Formula & Space group & System & Functional & Result \\
\hline
Ag2(NO3)Br & Pnma, #62 & - & r2SCAN meta-GGA & average Bader volume per Ag atom 19.2 Å3; average Bader volume per N atom 5.6 Å3; average Bader volume per Br atom 28.5 Å3; average Bader volume per O atom 12.9 Å3 \\
CaSnBr4 & C2/m, #12 & V_Ca⁰ defect, 36-atom cell & r2SCAN+rVV10 & average outward displacement of the defect's nearest neighbors 0.048 angstrom; largest displacement of a host atom 0.635 angstrom \\